{"compound": "ZrVSi", "space_group": "No. 139", "method": "PBE", "magnetic moment [Bohr magnetons per atom]": 0.00}
{"compound": "CsBrCl2", "space_group": "Pnma", "method": "r²SCAN+rVV10", "magnetic moment [Bohr magnetons per atom]": 0.00}